Simulation summary

When orthorhombic Cu₆TaO₈ [F222, #22] is calculated with r2SCAN+U, the energy above hull (E_hull) is 136 meV per atom, the density of states at the Fermi level is 0.05 per eV per atom, the bare Sommerfeld coefficient is 2.0 mJ/(mol K²), the ρ is 6.02 g/cm^3 and the formation enthalpy with spin-orbit coupling is -1.210 eV per atom.
We ran r2SCAN on Y6In2Ga [P-62m] and found that its energy above hull (E_hull) is 0.0 meV per atom, its crystal binding energy relative to isolated atoms is 4.12 eV per atom, its density of states at the Fermi level is 0.59 per eV per atom, its bare Sommerfeld coefficient is 12.60 mJ/(mol K²) and its ρ is 5.36 g/cm^3.
We ran r2SCAN on Ti6Nb2V [C2/m] and found that its energy above hull (E_hull) is 58 meV per atom, its crystal binding energy relative to isolated atoms is 5.02 eV per atom, its density of states at the Fermi level is 1.20 per eV per atom, its bare Sommerfeld coefficient is 25.47 mJ/(mol K²) and its ρ is 5.59 g/cm^3.
When hexagonal ScAuAl [P6̄2m, #189] is calculated with r2SCAN, the energy above hull (E_hull) is 0.0 meV per atom, the crystal binding energy relative to isolated atoms is 4.50 eV per atom, the density of states at the Fermi level is 0.40 per eV per atom, the bare Sommerfeld coefficient is 2.82 mJ/(mol K²), the ρ is 8.07 g/cm^3 and the formation enthalpy with spin-orbit coupling is -0.864 eV per atom.